wurtzite CuCl [P63mc, hexagonal] by GGA-PBEsol => volume of the conventional unit cell (4 atoms) 73.89 Å³